{"compound": "MgPtIn", "space_group": "F4̄3m", "method": "r2SCAN", "cell volume (12 atoms) [Å³]": 252.1}
{"compound": "SrRh₂S₆", "space_group": "P3̄1m", "method": "PBEsol", "cell volume [Å³]": 173.9, "number of atoms in the cell": 9, "volume per atom [Å³]": 19.32}
{"compound": "K₂CaPbBr₆", "space_group": "R3", "method": "LC-ωPBE+SOC", "cell volume (hexagonal axes) [Å³]": 1101, "number of atoms in the cell": 30}
{"compound": "ordered Sn₀.₅Si₀.₅O₂", "space_group": "F4̄3m", "method": "PBEsol+U", "cell volume (24 atoms) [Å³]": 536.8}
{"compound": "ordered K₀.₅Na₁.₅Ga₃", "space_group": "I4mm", "method": "r2SCAN", "cell volume [Å³]": 484.7, "number of atoms in the cell": 20}
{"compound": "Pb₃C₂Ge", "space_group": "Cm", "method": "PBE+D3", "cell volume (Z = 4) [Å³]": 548.9, "volume per atom [Å³]": 22.87}
{"compound": "Th3P4", "space_group": "I-43d", "method": "r2SCAN", "cell volume (Z = 4) [Å³]": 652.7, "volume per atom [Å³]": 23.31}
{"compound": "AlB2-type NbB₂", "method": "PBEsol", "cell volume (3 atoms) [Å³]": 27.28, "volume per atom [Å³]": 9.092}
{"compound": "Rb₆OTe₂", "space_group": "Fm3̄m", "method": "LDA", "cell volume [Å³]": 1219, "number of atoms in the cell": 36, "volume per atom [Å³]": 33.86}
{"compound": "Li3AuNi2O4", "space_group": "Fddd", "method": "PBE+U", "cell volume [Å³]": 934.4, "number of atoms in the cell": 80}
{"compound": "Li₂AuAl", "space_group": "F4̄3m", "method": "r2SCAN", "cell volume (16 atoms) [Å³]": 234.9}
{"compound": "Pd₃Hg₇", "space_group": "Im3̄m", "method": "r2SCAN", "cell volume [Å³]": 877.2, "number of atoms in the cell": 40, "volume per atom [Å³]": 21.93}
{"compound": "AgSb₂F₁₂", "space_group": "P1̄", "method": "rVV10", "cell volume (15 atoms) [Å³]": 217.2}
{"compound": "SrTh₄N₅", "space_group": "P4/nmm", "method": "r2SCAN+rVV10", "cell volume [Å³]": 349.2, "number of formula units Z": 2, "volume per atom [Å³]": 17.46}
{"compound": "PdCu₂", "space_group": "I4/mmm", "method": "r2SCAN", "cell volume [Å³]": 75.78, "number of atoms in the cell": 6}
{"compound": "Ba₂Se₃", "space_group": "P1̄", "method": "PET-OMat-S (machine-learned potential)", "remark": "doubtful: it relaxed to a cell whose proportions differ from the given one's by over 8%", "cell volume [Å³]": 176.4, "number of formula units Z": 1}
{"compound": "Sc2AlIn3N6", "space_group": "Cm", "method": "PBEsol", "cell volume [Å³]": 338.5, "number of formula units Z": 2}
{"compound": "delta-HAlO₂", "space_group": "Pmn2₁", "method": "PBE", "cell volume (Z = 2) [Å³]": 58.29}
{"compound": "Ca2GaSn2", "space_group": "C2/m", "method": "r2SCAN", "cell volume (Z = 4) [Å³]": 539.8}
{"compound": "IrPdCo₂Si₂", "space_group": "P4mm", "method": "LDA", "remark": "doubtful", "cell volume (6 atoms) [Å³]": 72.05}
{"compound": "PtSeTe", "space_group": "P3m1", "method": "r2SCAN+rVV10", "cell volume [Å³]": 68.11, "number of atoms in the cell": 3}
{"compound": "Sr2Cu15Zn2", "space_group": "R-3m", "method": "r2SCAN", "cell volume (hexagonal axes, Z = 3) [Å³]": 816.8}
{"compound": "LaRu₃Ge₂", "space_group": "P6/mmm", "method": "PBEsol", "cell volume (6 atoms) [Å³]": 102.9, "volume per atom [Å³]": 17.16}
{"compound": "zinc-blende GaSb", "space_group": "F-43m", "method": "PBE", "cell volume (Z = 4) [Å³]": 240.2}
{"compound": "HfZrN₂", "space_group": "C2", "method": "r2SCAN", "cell volume [Å³]": 376.9, "number of formula units Z": 8}
{"compound": "Hf₃ZrO₈", "space_group": "Amm2", "method": "PBE", "cell volume [Å³]": 271.3, "number of formula units Z": 2}
{"compound": "Sc3TaO7", "space_group": "Cmcm", "method": "r2SCAN", "cell volume (Z = 4) [Å³]": 503.8, "volume per atom [Å³]": 11.45}
{"compound": "Rb₂SrSnTe₄", "space_group": "I4̄2m", "method": "r2SCAN", "cell volume (Z = 2) [Å³]": 637.1}
{"compound": "Y₂IrGe", "space_group": "P2₁/m", "method": "r2SCAN", "cell volume [Å³]": 179.4, "number of atoms in the cell": 8, "volume per atom [Å³]": 22.42}
{"compound": "Mg₂Pt₉Ni", "space_group": "P4/mmm", "method": "optB86b-vdW", "cell volume [Å³]": 179.1, "number of formula units Z": 1, "volume per atom [Å³]": 14.92}
{"compound": "LaCo₃Pt₂", "space_group": "P6/mmm", "method": "r2SCAN", "cell volume [Å³]": 100.7, "number of formula units Z": 1}
{"compound": "ordered RuGe₀.₅Si₀.₅", "space_group": "P2₁", "method": "PBE", "cell volume (8 atoms) [Å³]": 111.7, "volume per atom [Å³]": 13.97}